{"compound": "beta-Si3N4", "space_group": "P63/m", "system": "O on N's site", "method": "HSE06", "remark": "shallow levels aren't counted", "highest stable charge [e]": 1}
{"compound": "Si", "system": "Sb at a substitutional site paired with As at a substitutional site (Sb_Si–As_Si)", "method": "HSE06", "remark": "shallow levels aren't counted", "highest stable charge [e]": 2, "lowest stable charge [e]": 0}